DFT results

HgCu2GeSe3S in Cm, monoclinic was studied in HSE06 + spin-orbit coupling, where its electron effective mass equals 0.10 m_e.